[HSE06] BaSrAg2Au2Sn2Se8 (space group P2): volume of the unit cell (16 atoms) = 464.1 Å³
[PBEsol] Mo-Pd-Pt compound Mo4Pd5Pt3 (space group C2, monoclinic): volume of the conventional unit cell (24 atoms) = 351.6 Å³
[r2SCAN] SrFeCr2O8 (space group P-3m1): unit cell volume (12 atoms) = 170.9 Å³
[PBEsol] Sc-Ni-Pt compound Sc4NiPt2 (space group I4/mmm, tetragonal): cell volume V = 247.4 Å³, number of formula units Z = 2
[r2SCAN+rVV10] Sr-Hg-Ga compound SrHg2Ga2 (space group I4/mmm, tetragonal): cell volume V (10 atoms) = 235.5 Å³
[PBEsol] olivine-type lithium magnesium phosphate: cell volume = 279.6 Å³, number of atoms in the cell = 28, volume per atom = 9.986 Å³
[r2SCAN] silver zirconium fluoride AgZrF6 (space group P-1, triclinic): volume of the unit cell (Z = 1) = 123.8 Å³, volume per atom = 15.47 Å³
[r2SCAN+U] KRu3Mo2O14 (space group R-3m): volume of the conventional unit cell (hexagonal axes, 60 atoms) = 883.2 Å³, volume per atom = 14.72 Å³
[SG4] Ni-Au-Sn compound Ni9AuSn2 (space group P-3m1, trigonal): cell volume V = 148.4 Å³, number of formula units Z = 1, volume per atom = 12.37 Å³
[r2SCAN] U2O3(AsO4)(PO4) (space group I-4m2, tetragonal): volume of the unit cell (30 atoms) = 579.0 Å³, volume per atom = 19.30 Å³
[r2SCAN] yttrium zinc telluride Y2Zn2Te (space group R-3m, rhombohedral): conventional cell volume (hexagonal axes) = 363.4 Å³, number of atoms in the cell = 15
[PBEsol] Ba-Na-Ta-Ir compound Ba3NaTa4Ir4 (space group I4mm, tetragonal): volume of the unit cell (Z = 2) = 611.4 Å³
[r2SCAN-L] Heusler Ni2HfAl (space group Fm-3m): conventional cell volume (Z = 4) = 222.7 Å³
[PBEsol] Nb3TaAl8 (space group Cm): unit cell volume = 381.5 Å³, number of formula units Z = 2, volume per atom = 15.89 Å³
[r2SCAN+rVV10] K2NaErCl6 (space group P21/c): unit cell volume = 541.8 Å³, number of formula units Z = 2
[r2SCAN] uranium hafnium nitride UHf4N5 (space group R-3m, rhombohedral): cell volume V (hexagonal axes, 30 atoms) = 365.4 Å³, volume per atom = 12.18 Å³